According to r2SCAN+rVV10, KGeCl3 [R-3, no. 148] (remark: with a line 100% as strong at 290 cm⁻¹) has a strongest Raman mode frequency of 113 cm-1.